DFT results

triclinic Re₃Se₄Cl in P1̄, No. 2, sheet, 2L
functional: HSE06@PBE
surface ionization energy: 6.66 eV

rhombohedral ScZnAlO₄ in R3m, No. 160, (112̄0) surface, thickness t = 6.4 Å
functional: DFT (PBEsol)
surface ionization energy: 6.13 eV

Sc₄Se₃Te₃, neutral vacancy on the Se sublattice (V_Se) (6-fold site) in a sheet, periodic cell with 20 atoms
functional: hybrid DFT (HSE06)
ionization energy: 5.16 eV

wurtzite-derived ZnSiN₂, (010) surface, thickness t = 9.4 Å
functional: HSE06@PBE
surface ionization energy: 7.11 eV

tetragonal Hg₂ZnSeTe₂ in I4̄m2, No. 119, (100) surface, thickness t = 6.7 Å
functional: DFT-LDA
surface ionization energy: 5.34 eV

W₂MoS₅Se, sheet
functional: r²SCAN+rVV10
remark: doubtful
ionization energy: 5.76 eV

chalcopyrite-type LiPN₂, (110) surface, thickness t = 8.1 Å
functional: DFT (PBE)
surface ionization energy: 6.07 eV

PtSe2, sheet
functional: HSE06@PBE
ionization energy: 5.94 eV